Computed values

GdCd2 (space group P6/mmm), (10-11) surface, ending in Cd over Gd by r2SCAN => site-projected magnetic moment of the outermost Gd atoms 7.37 Bohr magnetons
Ti3ON (space group Imm2), spin-orbit: if heavy by isotropic Eliashberg theory in r2SCAN => superconducting transition temperature from isotropic Eliashberg theory 6.1 K
AgCoInF6 (space group P-31c) by r2SCAN+U => phonon contribution to the Helmholtz free energy (T = 50 K) 44 meV/atom, phonon contribution to the Helmholtz free energy (T = 100 K) 40 meV/atom, phonon contribution to the Helmholtz free energy (T = 200 K) 24 meV/atom, phonon contribution to the Helmholtz free energy (T = 298 K) -2 meV/atom, phonon contribution to the Helmholtz free energy (T = 600 K) -120 meV/atom, phonon contribution to the Helmholtz free energy (T = 1000 K) -335 meV/atom
Sc3OsC4 (space group C2/m) by r2SCAN + SOC (remark: The undoped crystal's own electrons and holes change the coefficient by 10 μV/K or more up to 10²¹ per cm³ at 300 K, up to 10²¹ at 600 K and up to 10²¹ at 900 K, and the second set's often at heavier doping and lower temperature too. Those values hang on the overlap, and on giving electrons and holes the same relaxation time. r2SCAN can close a real gap. HSE06 gives these bands no gap) => electrical conductivity per relaxation time σ/τ of the undoped material in its most conductive direction at room temperature 270 ×10¹⁸ per Ω m s, electrical conductivity per relaxation time σ/τ of the undoped material in its most conductive direction at 600 K 270 ×10¹⁸ per Ω m s, electrical conductivity per relaxation time σ/τ of the undoped material in its most conductive direction at 900 K 270 ×10¹⁸ per Ω m s, second-largest principal value of intrinsic σ/τ at room temperature 79 ×10¹⁸ per Ω m s, second-largest principal value of intrinsic σ/τ at 600 K 78 ×10¹⁸ per Ω m s, second-largest principal value of intrinsic σ/τ at 900 K 77 ×10¹⁸ per Ω m s
Ti3Ir5 (space group Cmmm) by r2SCAN => partial DOS of Ti 3d states at EF per eV and Ti atom 0.43, partial DOS of Ir 5d states at EF per eV and Ir atom 0.37
Ca2IrCuN (space group P4/mmm) by r2SCAN => average Bader charge of Ca 1.38 e, average Bader charge of Ir -0.45 e, average Bader charge of Cu -0.93 e, average Bader charge of N -1.39 e
CoAu2Zn5 (space group I4/mmm), (100) face, 7.9 Å thick layer by LDA => density of states within about 0.2 eV of the Fermi energy 0.370 states/eV per atom
Lu3BC3 (space group Cmcm) by r2SCAN + SOC (remark: The undoped crystal's own electrons and holes change the coefficient by 10 μV/K or more up to 10²¹ per cm³ at 300 K, up to 10²¹ at 600 K and up to 10²¹ at 900 K, and the second set's often at heavier doping and lower temperature too. Those values, of which some even have their sign reversed, hang on the overlap, and on giving electrons and holes the same relaxation time. r2SCAN can close a real gap) => intrinsic σ/τ along c at room temperature 89 ×10¹⁸ per Ω m s, intrinsic σ/τ along c at 600 K 90 ×10¹⁸ per Ω m s, intrinsic σ/τ along c at 900 K 90 ×10¹⁸ per Ω m s
ScTi2Cu4 (space group I4/mmm) by r2SCAN => avg. Bader vol. (Sc) 10.6 Å³, avg. Bader vol. (Cu) 16.0 Å³
RuO2 (space group P42/mnm) by HSE06 => maximum absolute site-projected moment within Ru spheres 1.07 Bohr magnetons
BaSrOsRhO6 (space group R3) by HSE06 (remark: doubtful) => theoretical E_gap 1.4 eV
ScNi6Ge6 (space group P6/mmm) by r2SCAN => volumetric mass density 8.04 g/cc, formation energy ΔEcp relative to the most competing phases 41 meV/atom, E_coh 4.61 eV/atom, DOS at EF 0.30 per eV per atom; vs measured: density 7.72 g/cm³
Cs4HgSb2 (space group R-3m) by r2SCAN+rVV10 => electron effective mass m* 0.31 m₀
Ca2Ni4InAs3 (space group P-4m2) by r2SCAN => bulk resistivity times mean free path along the axis where the product is largest 14.5 ×10⁻¹⁶ Ω m²
InTiIrO6 (space group P42nm) by r2SCAN => energy above the hull (EAH) 58 meV/atom, E_coh 5.36 eV/atom, volumetric mass density 7.33 g/cc, DFT+SOC formation energy -1.897 eV/atom
Ti6CN (space group P-31c) by r2SCAN => CIELAB lightness 77, redness (a*) 1, CIELAB b* 5, C*ab 5